Computed values

At the EAM (force field) level, TaAlCo3Ni in R3m shows a unit-cell volume (hexagonal axes, 18 atoms) of 235.3 Å³. According to r2SCAN+rVV10, Sr2CuAuAs2 in Pmma has a unit cell volume of 278.2 Å³, a number of atoms in the cell of 12 and a volume per atom of 23.18 Å³.